Simulation summary

We ran r2SCAN on AgZn2GaSe4 (space group I-42m) and found that its r.m.s. amplitude of thermal vibration of Ag along the c-axis at T = 298 K is 0.158 Å, its rms displacement of Ag perpendicular to c at 298 K is 0.152 Å, its r.m.s. amplitude of thermal vibration of Zn along the c-axis at T = 298 K is 0.122 Å, its rms displacement of Zn perpendicular to c at 298 K is 0.120 Å, its r.m.s. amplitude of thermal vibration of Ga along the c-axis at T = 298 K is 0.099 Å and its rms displacement of Ga perpendicular to c at 298 K is 0.105 Å.
We ran r2SCAN0 on AlOCl (space group No. 59) and found that its calculated E<sub>g</sub>^dir is 8.93 eV.
When electrons in Ag<sub>2</sub>TeSe<sub>2</sub>S (space group No. 9) is calculated with r2SCAN+SOC (remark: The undoped crystal's own electrons and holes change the coefficient by 10 μV/K or more up to 10¹⁹ per cm³ at 900 K, and the second set's often at heavier doping and lower temperature too. Those values hang on the gap, and on giving electrons and holes the same relaxation time. r2SCAN usually makes a gap too narrow. HSE06 gives these bands a gap of 1.24 eV), the thermopower at 300 K for a doping level of 1e+18 cm⁻³ is -458 μV/K, the thermopower at 300 K for a doping level of 1e+19 cm⁻³ is -273 μV/K, the thermopower at 300 K for a doping level of 1e+20 cm⁻³ is -141 μV/K and the thermopower at 300 K for a doping level of 1e+21 cm⁻³ is -52 μV/K.
We ran r2SCAN on La<sub>2</sub>In<sub>3</sub>Al<sub>2</sub> (space group No. 12) and found that its shear modulus G is 35.8 GPa, its tensile modulus is 89.5 GPa, its ν is 0.25, its ρ is 6.20 g/cm^3, its incompressibility K is 58.6 GPa and its elastic anisotropy index Aᵁ is 0.44.
When MgCr2Pt9 (space group P4/mmm) is calculated with r2SCAN, the chromium 3d density of states at the Fermi energy per eV per chromium atom is 1.12 and the platinum 5d density of states at the Fermi energy per eV per platinum atom is 0.94.
When CsAuCdSe<sub>2</sub> (space group No. 67) ((001) biaxial strain, ε<sub>∥</sub> = +1.5%, ε<sub>⊥</sub> = 0) is calculated with PBEsol+D3, the calculated energy band gap is 1.60 eV.
When Zr4AuAs (space group P4/mcc) is calculated with r2SCAN, the modulus of the arsenic nuclear quadrupole coupling e²Qq/h is 132 MHz and the As NQR frequency ν<sub>NQR</sub> (highest line) is 66.1 MHz.
When the (100) surface of MgZn4O5 (space group Cmc21) is calculated with r2SCAN, the surface energy per unit area is 1.20 J m-2.
When Sb<sub>8</sub>Se<sub>9</sub> (space group No. 166) is calculated with r2SCAN+rVV10, the reflectivity (450 nm) is 63 %, the reflectivity (550 nm) is 59 %, the reflectivity (633 nm) is 57 % and the reflectivity (650 nm) is 56 %.
When Ba<sub>3</sub>Ta<sub>2</sub>MoO<sub>9</sub> (space group No. 164) (temp. 300 K) is calculated with r2SCAN+U, the frequency at 50% cumulative lattice thermal conductivity for 100 nm grains is 105 cm^-1 and the frequency at 90% cumulative lattice thermal conductivity for 100 nm grains is 319 cm^-1.
We ran r2SCAN on ScIn<sub>2</sub>Sn (space group No. 123) and found that its smallest indium–indium separation d<sub>min</sub> is 3.11 Å and its nearest-neighbour Sc–Sn distance is 3.11 Å.
When Ni4IrCu3 (space group P2/c) is calculated with r2SCAN, the local magnetic moment on Ir is 0.45 μB.
We ran r2SCAN+rVV10 on Cs<sub>2</sub>CuAuI<sub>6</sub> (space group No. 139) and found that its E_above_hull is 0.0 meV atom⁻¹, its atomisation energy per atom is 2.65 eV per atom, its ρ is 5.48 g/cm^3 and its formation energy with SOC is -0.818 eV per atom.
We ran r2SCAN+SOC on holes in β-NaFeO2-type MgSnN<sub>2</sub> and found that its thermopower at 600 K for a doping level of 1e+18 cm⁻³ is 687 μV/K, its thermopower at 600 K for a doping level of 1e+19 cm⁻³ is 489 μV/K, its thermopower at 600 K for a doping level of 1e+20 cm⁻³ is 300 μV/K and its thermopower at 600 K for a doping level of 1e+21 cm⁻³ is 152 μV/K.
We ran HSE06 on a Si monovacancy neighboring C on the Si site in zinc-blende SiC (remark: C_Si–v_Si(+1) can rearrange into a lower defect; C_Si–v_Si can rearrange into a lower defect; v_Si(+1) can rearrange into a lower defect; v_Si can rearrange into a lower defect) and found that its pairing energy for E<sub>F</sub> at the VBM (positive if bound) is 0.83 eV.
When MnIrTe (space group No. 216) is calculated with HSE06 (remark: without LO-TO splitting), the highest Γ-point phonon frequency is 190 cm^-1.